DFT results

- BaCu2O2 in I4_1/amd: DFT (r2SCAN) (remark: doubtful: the differences between the cells may be largely numerical noise or rounding) wavenumber of the lowest-lying optical phonon at the Brillouin zone centre (negative if imaginary) 52.83 cm⁻¹
- WSe2 in P4_2/mnm: SCAN density of states within about 0.4 eV of the Fermi energy 0.610 states/eV per atom
- Ti4C2P in Cmcm: DFT (r2SCAN) 3d-projected local density of states at the Fermi level per eV per titanium atom 0.57, 2p-projected local density of states at the Fermi level per eV per carbon atom 0.046, 3p-projected local density of states at the Fermi level per eV per phosphorus atom 0.027
- orthorhombic Ca3SiO(100) grown on cubic RuSi(110): r2SCAN+rVV10 work of separation W_sep 2.16 J m⁻², shortest interatomic distance across the interface 2.46 Å, interface dipole -3.07 eV
- 2H-TaS2, Sn_Ta center, substituted fraction x = 1/8: rev-vdW-DF2 (remark: doubtful: it includes the strain energy of another functional's geometry) energy of substitution 4.71 eV
- LaBiOSe2 in P4/nmm: r2SCAN with spin–orbit coupling spin-splitting energy ΔE (VB) 0.00 meV, valence-band linear Rashba/Dresselhaus spin-splitting coefficient 0.00 eV Å, SOC-induced conduction-band spin splitting 0.00 meV, conduction-band spin-splitting coefficient α 0.00 eV Å
- Fr3Lu(PO4)2 in P-3m1, H_i center: r2SCAN with HSE06 band edges (+/−) charge transition level above the VBM 4.35 eV, (+/−) charge transition level below the CBM 1.73 eV
- chalcopyrite AgInTe2: hybrid DFT (HSE06) theoretical band gap 0.96 eV; vs experimental value: band gap = 1.0 eV (bulk)